[DFT (PBEsol)] Ni3Sn in Pmmn: unit cell volume = 99.36 Å³, number of atoms in the cell = 8
[DFT-LDA] Ga₂Al₂P₃Sb in Pm: unit cell volume = 173.4 Å³, number of formula units Z = 1
[PET-OMat-S (machine-learned potential)] DyLaRu₆C₄ (dysprosium lanthanum ruthenium carbide) in P6/mmm: unit cell volume = 154.3 Å³, number of atoms in the cell = 12
[r2SCAN+rVV10] CsTbSiS₄ in P2₁2₁2₁: unit cell volume (28 atoms) = 740.3 Å³